Computed values

hybrid DFT (HSE06) predicts that Ta2MoRh (space group P4/mmm) has a bulk modulus of 253 GPa. r²SCAN+rVV10 gives C12H10N4O2 (space group P21/c, No. 14) a bulk modulus of 17 GPa. r²SCAN+rVV10 predicts that Ba4HfAs4 (space group P42/nmc, No. 137) has a bulk modulus of 40 GPa. r²SCAN+rVV10 gives CuHg2BSe4 (space group I-4, No. 82) a bulk modulus of 71 GPa. DFT (r2SCAN) gives α-Ba2P2O7 a bulk modulus of 59 GPa. DFT (PBEsol) gives BaSrCaAs2 (space group Cmc21) a bulk modulus of 32 GPa. r²SCAN+rVV10 gives HfSn2 (space group P6/mmm, No. 191) a bulk modulus of 89 GPa. DFT (r2SCAN) gives YNiAl4 (space group Cmcm, No. 63) a bulk modulus of 100 GPa.